Task: estimate the LDA result for EuTiO₃ (I4/mcm, No. 140).
Answer: conventional cell volume 224.2 Å³ and number of atoms in the cell 20

Q: What does r2SCAN give for SrLa₂PtO₅ (P4/mbm, No. 127)?
A: The conventional cell volume (Z = 2) is 275.9 Å³ and the volume per atom is 15.33 Å³.

Q: What does PBEsol give for TiW₂Mo₄Al (R3m, No. 160)?
A: The conventional cell volume (hexagonal axes) is 733.8 Å³ and the number of formula units Z is 6.

Task: estimate the r2SCAN result for ScRe₂C₂ (R3̄m, No. 166).
Answer: conventional cell volume (hexagonal axes, 15 atoms) 174.8 Å³

Task: estimate the r2SCAN result for Pd2Ag2Zn (I4/mmm).
Answer: conventional cell volume (Z = 2) 154.4 Å³

Q: What does r2SCAN+D3(BJ) give for C8H4I2O2 (C2/c)?
A: The conventional cell volume is 939.3 Å³, the number of formula units Z is 4 and the volume per atom is 14.68 Å³.

Q: What does r2SCAN give for Au4CuAl (Cmmm)?
A: The conventional cell volume is 191.6 Å³, the number of atoms in the cell is 12 and the volume per atom is 15.97 Å³.

Q: What does MACE-MPA-0 (machine-learned potential) give for Pb₂SSe (R3̄m, No. 166)?
A: The conventional cell volume (hexagonal axes) is 344.6 Å³ and the number of formula units Z is 3.